Simulation summary

formula & symmetry & system & functional & Sommerfeld coefficient γ [mJ/(mol K²)] \\
\hline
Hf$_{2}$TiPd$_{2}$Ni$_{2}$P$_{4}$ & No. 6 & 8 GPa & PBEsol+DMFT & 3.84 \\
YPdNiIn & No. 216 & (110) surface, 4.6 Å thick layer & PBEsol+DMFT & 3.708 \\
NiAs-type NbS & - & - & PBEsol+DMFT & 3.654 \\
Ta$_{3}$TiMo$_{2}$Pt$_{2}$ & No. 107 & - & PBEsol+DMFT & 13.776 \\
TiPdPt & No. 194 & - & PBEsol+DMFT & 6.720 \\
Zr$_{3}$VCN & No. 44 & - & PBEsol+DMFT & 8.058 \\
V$_{6}$CN$_{2}$ & No. 162 & - & PBEsol+DMFT & 14.697 \\
Mo6PtGa & Pm-3 & - & PBEsol+DMFT & 10.568 \\